{"formula": "zirconium pyroarsenate", "sg": "P21/c", "xc": "r2SCAN", "distance to the convex hull [meV per atom]": 0.0, "cohesive energy (E_coh) [eV atom⁻¹]": 5.18, "density [g/cm^3]": 3.67}
{"formula": "NaInI4", "sg": "P21/c", "xc": "r2SCAN+rVV10", "distance to the convex hull [meV per atom]": 0.0, "cohesive energy (E_coh) [eV atom⁻¹]": 2.50, "density [g/cm^3]": 4.36, "DFT+SOC formation energy [eV atom⁻¹]": -0.889}
{"formula": "KIn(SeO3)2", "sg": "Pnma", "xc": "r2SCAN", "distance to the convex hull [meV per atom]": 0.0, "cohesive energy (E_coh) [eV atom⁻¹]": 3.92, "density [g/cm^3]": 4.36}
{"formula": "TlAgIn2Cl8", "sg": "R-3", "xc": "r2SCAN+rVV10", "distance to the convex hull [meV per atom]": 64, "cohesive energy (E_coh) [eV atom⁻¹]": 3.01, "density [g/cm^3]": 4.19, "DFT+SOC formation energy [eV atom⁻¹]": -1.220}